Simulation summary

We ran r2SCAN+rVV10 on RbNaTe (No. 129) and found that its unit cell volume is 219.7 Å³ and its number of formula units Z is 2.
We ran r2SCAN meta-GGA on TaP (No. 109) and found that its cell volume V (Z = 4) is 126.1 Å³.
When BaIn2AgZn (No. 107) is calculated with optB88-vdW, the unit cell volume is 271.9 Å³ and the number of atoms in the cell is 10.
When RhNiP (No. 129) is calculated with r2SCAN+rVV10, the volume of the unit cell is 70.48 Å³, the number of formula units Z is 2 and the volume per atom is 11.75 Å³.
When PtNiGeSi (No. 31) is calculated with GGA-PBE, the unit cell volume (Z = 2) is 117.1 Å³.
We ran r2SCAN meta-GGA on Mg3Cu2Ga4 (No. 12) and found that its unit cell volume (Z = 2) is 302.4 Å³.
We ran r2SCAN meta-GGA on Rb2CuAuSe2 (P2/m) and found that its cell volume V (Z = 1) is 185.8 Å³.
When V5S4 (I4/m) is calculated with DFT-LDA, the cell volume is 238.3 Å³ and the number of formula units Z is 2.
We ran r2SCAN meta-GGA on Ti4NbMo5 (No. 123) and found that its unit cell volume (10 atoms) is 159.2 Å³.
We ran r2SCAN+rVV10 on LiAs5O12 (No. 6) and found that its cell volume V is 191.5 Å³ and its number of formula units Z is 1.
When LaPO4 (No. 141) is calculated with GGA-PBEsol, the cell volume is 326.0 Å³, the number of formula units Z is 4 and the volume per atom is 13.58 Å³.
When Mg2WIr5B2 (No. 127) is calculated with r2SCAN meta-GGA, the unit cell volume is 268.0 Å³, the number of formula units Z is 2 and the volume per atom is 13.40 Å³.
When Ga4BP5 (No. 160) is calculated with GFN1-xTB (tight binding), the unit cell volume (hexagonal axes) is 614.2 Å³ and the number of formula units Z is 3.
We ran GGA-PBEsol on hcp Ni (P63/mmc) and found that its unit-cell volume is 20.90 Å³ and its number of atoms in the cell is 2.
When ordered Ba0.5Ca0.5CO3 (No. 2) is calculated with r2SCAN meta-GGA, the unit cell volume is 282.0 Å³ and the number of atoms in the cell is 20.
When tetragonal LaVO4 is calculated with PET-MAD-S 1.6+D3(BJ) (machine-learned potential), the unit cell volume is 360.7 Å³ and the number of formula units Z is 4.
We ran HSE06 hybrid DFT on LiGaSTe (No. 9) and found that its volume of the unit cell (16 atoms) is 394.0 Å³ and its volume per atom is 24.62 Å³.
We ran PET-MAD-S 1.6 (machine-learned potential) on In2NP (No. 156) and found that its volume of the unit cell (8 atoms) is 161.9 Å³ and its volume per atom is 20.23 Å³.
When Sc2S2Te (No. 160) is calculated with rVV10, the unit cell volume (hexagonal axes) is 359.5 Å³ and the number of formula units Z is 3.
When Gd4ThCN4 (I4/mmm) is calculated with r2SCAN meta-GGA, the unit-cell volume (20 atoms) is 323.2 Å³.
When MgZn2O3 (No. 119) is calculated with revPBE, the conventional cell volume (12 atoms) is 151.4 Å³.
We ran revPBE+D3 on zinc-blende AlP and found that its conventional cell volume (8 atoms) is 164.2 Å³.
When K2MgSnSe4 (No. 121) is calculated with r2SCAN+rVV10, the unit-cell volume is 439.8 Å³ and the number of formula units Z is 2.
When HfTcSb (No. 139) is calculated with r2SCAN meta-GGA, the cell volume V is 243.7 Å³, the number of atoms in the cell is 12 and the volume per atom is 20.31 Å³.
When Ti2Mn2Ir2ZnAl (No. 115) is calculated with r2SCAN meta-GGA, the cell volume V (Z = 1) is 114.7 Å³.
We ran GGA-PBEsol on Mo3Pt5 (No. 55) and found that its unit cell volume (Z = 2) is 239.5 Å³ and its volume per atom is 14.97 Å³.
When CuAu (No. 191) is calculated with GGA-PBEsol, the cell volume V (6 atoms) is 96.34 Å³.
We ran GGA-PBEsol on TaWIr10 (No. 12) and found that its cell volume is 344.9 Å³ and its number of atoms in the cell is 24.
We ran r2SCAN+rVV10 on Rb3TlNd4Te8 (R-3m) and found that its conventional cell volume (hexagonal axes) is 1830 Å³ and its number of atoms in the cell is 48.
We ran GGA-PBEsol on HfZrTi2O8 (No. 38) and found that its cell volume is 247.7 Å³ and its number of formula units Z is 2.
When Pb5HgSe6 (C2/m) is calculated with GGA-PBEsol, the cell volume V is 659.3 Å³ and the number of atoms in the cell is 24.
When ZrTaNb2Ge2 (No. 99) is calculated with HSE06 hybrid DFT, the unit cell volume (Z = 1) is 105.8 Å³ and the volume per atom is 17.64 Å³.